Calculated properties

| formula | space group | method | remark | result |
|---|---|---|---|---|
| Ta3NbSi4 | Pmmm | PET-OMat-S (machine-learned potential) | - | unit cell volume 137.3 Å³; number of formula units Z 1; volume per atom 17.16 Å³ |
| cubic PtK2Br6 | - | r²SCAN+rVV10 | - | unit cell volume 1070 Å³; number of atoms in the cell 36 |
| trigonal Bi3Ba2KO9 | No. 164 | r²SCAN | - | unit cell volume 239.7 Å³; number of formula units Z 1 |
| rhombohedral ZnCdSe2 | No. 160 | Stillinger-Weber (force field) | - | unit cell volume (hexagonal axes) 300.9 Å³; number of formula units Z 3; volume per atom 25.08 Å³ |
| monoclinic NiAsS4 | No. 12 | LDA | - | unit cell volume 202.8 Å³; number of formula units Z 2; volume per atom 16.90 Å³ |
| CSi5 | P3m1 | GFN1-xTB (tight binding) | - | unit cell volume (Z = 1) 109.8 Å³ |
| rhombohedral Bi2Li4Ba | No. 166 | PET-OMat-S (machine-learned potential) | - | unit cell volume (hexagonal axes) 555.2 Å³; number of atoms in the cell 21 |
| tetragonal Ir2EuSi2 | No. 139 | HSEsol | - | unit cell volume (10 atoms) 168.1 Å³ |
| trigonal VCl2 | No. 163 | r²SCAN+U+rVV10 | - | unit cell volume (Z = 6) 382.9 Å³ |
| Sr3Al2O6 | P21212 | HSE06 | - | unit cell volume (Z = 6) 1010 Å³ |
| Mn2PI | R-3m | PET-OMat-S (machine-learned potential) | not the ground state | unit cell volume (hexagonal axes) 225.6 Å³; number of formula units Z 3 |
| tetragonal BeLiAgS2 | No. 119 | PBEsol | - | unit cell volume (10 atoms) 149.4 Å³ |